{"compound": "LiNbO3-type PbZnO3", "system": "at 300 kelvin", "method": "DFT (r2SCAN)", "median free path of the heat carriers [nm]": 46, "median group velocity of heat-carrying phonons [km/s]": 2.4, "median lifetime of heat-carrying phonons [ps]": 17}
{"compound": "In2 Se1 Te2", "space_group": "Cc, monoclinic", "method": "r2SCAN+rVV10", "mass density [g cm⁻³]": 5.52, "energy relative to competing phases [meV atom⁻¹]": 11, "E_coh per atom [eV atom⁻¹]": 3.09}
{"compound": "C13H13ClN2O", "space_group": "P-1, triclinic", "method": "r2SCAN+rVV10", "Vzz(O) [×10²¹ V/m²]": -14.3, "O quadrupolar asymmetry parameter ηQ": 0.82, "absolute value of eQV_zz/h at the oxygen nucleus [MHz]": 8.87, "maximum oxygen nuclear quadrupole resonance (NQR) frequency [MHz]": 2.42, "Vzz(Cl) [×10²¹ V/m²]": -1.29, "Cl quadrupolar asymmetry parameter ηQ": 0.73}
{"compound": "Ba6 I5 Tl1", "space_group": "C2/m, monoclinic", "method": "r2SCAN+rVV10", "N(EF) with SOC [per eV per atom]": 0.44}